Computed values

We ran r2SCAN on SnIn4Ag3Ba2 [P-4m2] and found that its CIE 1976 lightness is 79, its CIELAB a* (+ red, − green) is 1, its colour coordinate b* is 2 and its chroma C* is 2.
When Cs2Li3Br5 [C2/m] is calculated with r2SCAN+rVV10, the electron effective mass along b is 0.36 m_0, the effective electron mass at 5° to the a direction is 0.38 m_0 and the effective mass of electrons at an angle of 5° to the normal of the ab plane is 0.41 m_0.